| Formula | Symmetry | Theory | Result |
|---|---|---|---|
| Y₂MnNi₉ | #123 | r²SCAN | cell volume V 157.2 Å³; number of atoms in the cell 12 |
| AlGaO₃ | #161 | PBE | cell volume (hexagonal axes, 30 atoms) 282.0 Å³; volume per atom 9.400 Å³ |
| Cd₆S₅Te | #146 | r²SCAN | volume of the unit cell (hexagonal axes) 968.3 Å³; number of formula units Z 3 |
| LaMgNiN3 | Pmmn | r²SCAN | volume of the unit cell 163.4 Å³; number of formula units Z 2 |
| VRuSi | #62 | r²SCAN | unit cell volume (12 atoms) 163.9 Å³ |
| KGaTe₂ | #140 | r2SCAN+rVV10 | conventional cell volume 504.0 Å³; number of atoms in the cell 16 |
| Hf₄WSe₅Te₅ | #156 | rev-vdW-DF2 | unit cell volume (Z = 1) 395.2 Å³ |
| TmVSi₂O₇ | #67 | PBE+U | unit cell volume 473.0 Å³; number of formula units Z 4 |
| Re2Al | I4/mmm | LDA | unit cell volume 83.04 Å³; number of formula units Z 2 |
| Mn₂STe | #26 | PBEsol | unit cell volume (8 atoms) 203.0 Å³ |
| InGa₅Se₅S | #8 | r2SCAN+D3(BJ)-ATM | volume of the unit cell 600.2 Å³; number of atoms in the cell 24 |
| Re₆AlGe | #200 | PBEsol | unit cell volume (8 atoms) 115.8 Å³ |